Calculated properties

| crystal | space group | method | magnetic moment [μB/formula unit] |
|---|---|---|---|
| CuBe | Cmcm | DFT (r2SCAN) | 0.00 |